Simulation summary

[r2SCAN+U] SrZnMnF6 (No. 149): Zn 3d electron count per atom (filled states) = 10, barycentre of the filled part of the Zn 3d band referenced to the valence band edge Ev = -4.55 eV, Mn 3d electron count per atom (filled states) = 5.1, barycentre of the filled part of the Mn 3d band referenced to the valence band edge Ev = -1.64 eV, F 2p electron count per atom (filled states) = 5.8, barycentre of the filled part of the F 2p band referenced to the valence band edge Ev = -4.24 eV
[r2SCAN meta-GGA] ordered Si2.5Ge1.5C (No. 160), at p = 6 GPa: frequency of the lowest Γ-point optical mode (negative values denote imaginary frequencies) = 65.56 cm^-1